First-principles data

Crystal  Space group  Theory  Remark  Result
monoclinic AsS2Sc6Te3  C2/m  r²SCAN  -  per-atom electron population of the occupied Sc(3d) states 2.0; DOS-weighted average of E − EF over occupied Sc 3d states -2.91 eV; per-atom electron population of the occupied As(4s) states 1.6; DOS-weighted average of E − EF over occupied As 4s states -11.72 eV; per-atom electron population of the occupied As(4p) states 4.1; DOS-weighted average of E − EF over occupied As 4p states -3.57 eV
monoclinic Na2SbScTe4  P2/m  PBEsol  doubtful  static dielectric constant κ 27.6